First-principles data

Compound  Space group  Method  Remark  Result
Ba2Fe2O5  P4/mmm  r²SCAN+U  -  magnetic moment per formula unit 0.00 μB
LiScZn2Si2  P-3m1  r2SCAN  -  net moment 0.00 μB/formula unit
emplectite (BiCuS2)  -  r²SCAN+rVV10  -  magnetic moment 0.00 μB/formula unit
FeB (iron monoboride)  I41/amd  PBEsol  -  total spin moment per formula unit 1.35 μB
ScCd2  P6222  r2SCAN  -  net moment per formula unit 0.00 μB
BaCd2Sb2  P63/mmc  r2SCAN  -  net moment 0.00 μB/formula unit
Lu2Zr2O7  C2/m  r2SCAN  -  total spin moment per formula unit 0.00 μB
RbHgBr  P4/nmm  HSE06  -  total spin moment 0.00 μB per formula unit
Cs2MnF5  P4/mmm  rSCAN  not the ground state  total spin moment per formula unit 4.0 μB
KLi3O2  I4/mmm  PBE  -  total spin moment 0.00 μB per formula unit
RuCuCo  P3m1  rSCAN  -  net magnetic moment 0.00 μB per formula unit
AcAl11SiO17N2  P63mc  r2SCAN  -  magnetic moment per formula unit 0.00 μB